Simulation summary

Calculations on MoRuNiAl (F-43m, #216) with r²SCAN yield a unit cell volume (16 atoms) of 216.1 Å³ and a volume per atom of 13.51 Å³.

Calculations on TlCl3 (C2/m) with r2SCAN+rVV10 yield a unit cell volume of 442.6 Å³, a number of atoms in the cell of 16 and a volume per atom of 27.66 Å³.

With r²SCAN, we obtain for Pd2HgIn (Pm-3m, #221) a unit cell volume (Z = 4) of 279.2 Å³.

With r²SCAN, we obtain for KCuMgTe2 (P3m1, #156) a unit cell volume of 150.3 Å³ and a number of atoms in the cell of 5.